## monoclinic Br6Mn2Sn (space group C2/m, No. 12)
r2SCAN+U+rVV10 results
total magnetic moment per formula unit: 0.00 μB

## NiTi(PO4)2 (space group P21/c)
r2SCAN+U results
remark: the magnetic order is undecided
magnetic moment: 0.00 μB per formula unit